{"formula": "TaNiAu", "sg": "C2/m", "xc": "DFT (r2SCAN)", "E above hull [meV/atom]": 34, "atomization energy per atom [eV atom⁻¹]": 5.53, "total density of states (TDOS) at EF [per eV per atom]": 0.57, "bare linear specific-heat coefficient γb [mJ/(mol K²)]": 4.02, "theoretical density [g/cm³]": 16.07, "heat of formation with spin-orbit effects included [eV atom⁻¹]": -0.206}
{"formula": "Sc8FeCu2", "sg": "C2/m", "xc": "DFT (r2SCAN)", "E above hull [meV/atom]": 26, "atomization energy per atom [eV atom⁻¹]": 4.17, "total density of states (TDOS) at EF [per eV per atom]": 0.39, "bare linear specific-heat coefficient γb [mJ/(mol K²)]": 10.1, "theoretical density [g/cm³]": 4.10}